First-principles data

Q: What does r2SCAN with HSE06 band edges give for an Al3Ru electrode on a-HfSiO4 (remark: a learned potential made the glass; doubtful)?
A: The Schottky barrier to the valence band is 4.827 eV.

Task: estimate the r2SCAN with HSE06 band edges result for IrSr on amorphous ZrO2 (remark: a learned potential made the glass; doubtful).
Answer: Schottky barrier to the valence band 4.31 eV

Task: estimate the r2SCAN with HSE06 band edges result for a CrHf electrode on a-ZrO2 (remark: a learned potential made the glass; doubtful).
Answer: Schottky barrier to the valence band 4.17 eV

Q: What does r2SCAN with HSE06 band edges give for a CuRe electrode on a-ZrO2 (remark: a learned potential made the glass; doubtful)?
A: The Schottky barrier to the valence band is 3.744 eV.

Q: What does r2SCAN with HSE06 band edges give for Fe3Zn on amorphous ZrO2 (remark: a learned potential made the glass; doubtful)?
A: The Schottky barrier to the valence band is 3.786 eV.

Q: What does r2SCAN with HSE06 band edges give for a Ta3Ga electrode on a-HfO2 (remark: a learned potential made the glass; doubtful)?
A: The Schottky barrier to the valence band is 3.97 eV.

Task: estimate the r2SCAN with HSE06 band edges result for a largely disordered CaIr electrode on a-HfO2 (remark: a learned potential made the glass; doubtful).
Answer: Schottky barrier to the valence band 4.526 eV

Task: estimate the r2SCAN with HSE06 band edges result for crystalline Os on amorphous ZrO2 with 2 O/nm² between them (remark: a learned potential made the glass; doubtful).
Answer: Schottky barrier to the valence band 3.211 eV

Q: What does r2SCAN with HSE06 band edges give for SnY on amorphous ZrO2 (remark: a learned potential made the glass; doubtful)?
A: The Schottky barrier to the valence band is 4.306 eV.

Task: estimate the r2SCAN with HSE06 band edges result for a Ti3Ir electrode on a-ZrO2 (remark: a learned potential made the glass; doubtful).
Answer: Schottky barrier to the valence band 4.202 eV

Task: estimate the r2SCAN with HSE06 band edges result for a Pd3Ca electrode on a-SiO2 (remark: a learned potential made the glass; doubtful).
Answer: Schottky barrier to the valence band 5.748 eV

Q: What does r2SCAN with HSE06 band edges give for a CuTa electrode on a-ZrO2 (remark: a learned potential made the glass; doubtful)?
A: The Schottky barrier to the valence band is 3.94 eV.

Q: What does r2SCAN with HSE06 band edges give for a crystalline MoScN2 electrode on a-HfO2, interfacial oxygen 7 nm⁻² (remark: a learned potential made the glass; doubtful)?
A: The Schottky barrier to the valence band is 3.784 eV.

Task: estimate the r2SCAN with HSE06 band edges result for a crystalline Ti3Pt electrode on a-ZrO2, interfacial oxygen 4.5 nm⁻² (remark: a learned potential made the glass; doubtful).
Answer: Schottky barrier to the valence band 4.263 eV

Q: What does r2SCAN with hybrid band edges give for the 1L WS2/a-TiO2 interface (remark: a learned potential made the glass; this method failed its lab check)?
A: The valence-band offset ΔEv (barrier for holes) is 2.573 eV.

Task: estimate the r2SCAN with hybrid band edges result for the 4H-SiC/a-Ti0.6Si0.4O2 interface (remark: a learned potential made the glass).
Answer: valence-band offset ΔEv (barrier for holes) 2.645 eV

Task: estimate the r2SCAN with hybrid band edges result for the GaN/a-Y0.6Mg0.4O1.3 interface (remark: a learned potential made the glass).
Answer: valence-band offset ΔEv (barrier for holes) 1.072 eV

Task: estimate the r2SCAN with HSE06 band edges result for Ir3Y on amorphous SiO2 (remark: a learned potential made the glass; doubtful).
Answer: Schottky barrier to the valence band 5.384 eV

Task: estimate the r2SCAN with HSE06 band edges result for La3Al on amorphous SiO2 (remark: a learned potential made the glass; doubtful).
Answer: Schottky barrier to the valence band 6.058 eV

Task: estimate the r2SCAN with HSE06 band edges result for a crystalline Ni3Nb electrode on a-Al2O3, interfacial oxygen 4.5 nm⁻² (remark: a learned potential made the glass; doubtful).
Answer: Schottky barrier to the valence band 3.612 eV

Q: What does r2SCAN with HSE06 band edges give for a CdLu electrode on a-ZrO2 (remark: a learned potential made the glass; doubtful)?
A: The Schottky barrier to the valence band is 4.338 eV.

Task: estimate the r2SCAN with hybrid band edges result for the GaN/a-Sc0.7Ga0.3O1.5 interface (remark: a learned potential made the glass).
Answer: valence-band offset ΔEv (barrier for holes) 1.081 eV

Task: estimate the r2SCAN with HSE06 band edges result for largely disordered WY on amorphous HfO2 with 7 O/nm² between them (remark: a learned potential made the glass; doubtful).
Answer: Schottky barrier to the valence band 4.674 eV

Q: What does r2SCAN with HSE06 band edges give for a largely disordered PdY electrode on a-HfSiO4, interfacial oxygen 7 nm⁻² (remark: a learned potential made the glass; doubtful)?
A: The Schottky barrier to the valence band is 4.915 eV.

Task: estimate the r2SCAN with hybrid band edges result for the GaN/a-Hf0.8Y0.2O1.38N0.35 interface (remark: a learned potential made the glass).
Answer: valence-band offset ΔEv (barrier for holes) 0.176 eV

Task: estimate the r2SCAN with HSE06 band edges result for GdB2 deposited on GaN(000-1) (remark: this method failed its lab check; 4f levels left out).
Answer: Schottky barrier to the valence band 3.36 eV

Q: What does r2SCAN with HSE06 band edges give for a crystalline Nb3TiN4 electrode on a-HfO2, interfacial oxygen 4.5 nm⁻² (remark: a learned potential made the glass; doubtful)?
A: The Schottky barrier to the valence band is 3.027 eV.

Task: estimate the r2SCAN+rVV10 with HSE06 band edges result for monolayer BiOI on Zn(10-10) (remark: this method failed a lab check: a barrier's change between two contacts, against spectra).
Answer: Schottky barrier to the valence band 2.363 eV

Q: What does r2SCAN with HSE06 band edges give for a crystalline Mo3Ta electrode on a-HfSiO4, interfacial oxygen 2 nm⁻² (remark: a learned potential made the glass; doubtful)?
A: The Schottky barrier to the valence band is 4.277 eV.

Task: estimate the r2SCAN with HSE06 band edges result for a crystalline Hf3YN4 electrode on a-Al2O3, interfacial oxygen 7 nm⁻² (remark: a learned potential made the glass; doubtful).
Answer: Schottky barrier to the valence band 3.566 eV

Q: What does r2SCAN with HSE06 band edges give for a largely disordered Mg3Ni electrode on a-ZrO2, interfacial oxygen 2 nm⁻² (remark: a learned potential made the glass; doubtful)?
A: The Schottky barrier to the valence band is 4.333 eV.

Q: What does r2SCAN with HSE06 band edges give for a crystalline Hf3NbN4 electrode on a-HfO2, interfacial oxygen 2 nm⁻² (remark: a learned potential made the glass; doubtful)?
A: The Schottky barrier to the valence band is 4.164 eV.